Computed values

According to DFT (r2SCAN), LiMn2NPd (P4/mmm, No. 123) has a volume of the unit cell of 60.05 Å³ and a number of atoms in the cell of 5.
According to MACE-MPA-0 (machine-learned potential), AlB2 (aluminum diboride) (P6/mmm, No. 191) has a volume of the unit cell (3 atoms) of 25.19 Å³.
According to DFT (r2SCAN), CaPd6Ta (P4/mmm, No. 123) has a volume of the unit cell (8 atoms) of 129.3 Å³.
According to DFT-PBEsol, ScHf4Cu (P4/mmm) has a volume of the unit cell (6 atoms) of 120.5 Å³.
According to r²SCAN+rVV10, CsEuMgS3 (Cmcm) has a volume of the unit cell of 697.9 Å³, a number of atoms in the cell of 24 and a volume per atom of 29.08 Å³.
According to HISS, Ag3BiS4 (I-42m, No. 121) has a volume of the unit cell of 401.9 Å³ and a number of formula units Z of 2.
At the DFT-PBE level, C2GaNb (P63mc, No. 186) shows a volume of the unit cell of 111.0 Å³ and a number of formula units Z of 2.
At the PET-OMAD-S (machine-learned potential) level, CdSe2Zn (R3m, No. 160) shows a volume of the unit cell (hexagonal axes) of 302.3 Å³ and a number of atoms in the cell of 12.
At the r²SCAN+rVV10 level, Bi3Ca3La (R3c, No. 161) shows a volume of the unit cell (hexagonal axes) of 1367 Å³ and a number of atoms in the cell of 42.
According to DFT-PBE, Ga3ScO6 (R3) has a volume of the unit cell (hexagonal axes, 30 atoms) of 318.7 Å³.
At the Stillinger-Weber (force field) level, CdHgSTe3Zn2 (Amm2, No. 38) shows a volume of the unit cell of 456.7 Å³, a number of formula units Z of 2 and a volume per atom of 28.55 Å³.
At the PBE+U level, MnP3O9 (manganese(III) metaphosphate) (Cc, No. 9) shows a volume of the unit cell of 751.9 Å³, a number of formula units Z of 4 and a volume per atom of 14.46 Å³.
At the DFT (r2SCAN) level, BLiS4Si (I-4, No. 82) shows a volume of the unit cell of 256.0 Å³ and a number of formula units Z of 2.
At the DFT-PBEsol level, Cu4In4TeSe3S4 (P1) shows a volume of the unit cell (16 atoms) of 366.7 Å³ and a volume per atom of 22.92 Å³.
At the PET-MAD-S 1.6 (machine-learned potential) level, Hg2SnTe4Zn (R3m, No. 160) shows a volume of the unit cell (hexagonal axes, Z = 3) of 676.2 Å³.
At the r²SCAN+rVV10 level, Ta4W4Mo3 (C2/m) shows a volume of the unit cell (22 atoms) of 359.1 Å³.
At the DFT (r2SCAN) level, AuHfPdRh (Pmmm, No. 47) shows a volume of the unit cell (Z = 1) of 64.32 Å³ and a volume per atom of 16.08 Å³.
According to r²SCAN+rVV10, CdPbSe4Tl2 (I-42m, No. 121) has a volume of the unit cell of 449.0 Å³, a number of formula units Z of 2 and a volume per atom of 28.06 Å³.
At the DFT (r2SCAN) level, PdRh9V2 (P4/mmm, No. 123) shows a volume of the unit cell of 163.6 Å³ and a number of atoms in the cell of 12.
At the PET-MAD-S 1.6 (machine-learned potential) level, MgTiF6 (magnesium hexafluorotitanate) (Fm-3m, No. 225) shows a volume of the unit cell of 454.7 Å³ and a number of atoms in the cell of 32.
At the DFT (r2SCAN) level, Al3Au2HfPtTi2 (Amm2, No. 38) shows a volume of the unit cell of 305.7 Å³ and a number of atoms in the cell of 18.
According to SOGGA, HfTe2 (hafnium ditelluride) (P63mc, No. 186) has a volume of the unit cell of 169.8 Å³ and a number of formula units Z of 2.
At the PET-OMat-S (machine-learned potential) level, Ag4Au3 (Immm, No. 71) shows a volume of the unit cell of 249.4 Å³, a number of atoms in the cell of 14 and a volume per atom of 17.82 Å³.
According to r²SCAN+rVV10, ClF2GeLi (P21/m, No. 11) has a volume of the unit cell (10 atoms) of 165.4 Å³.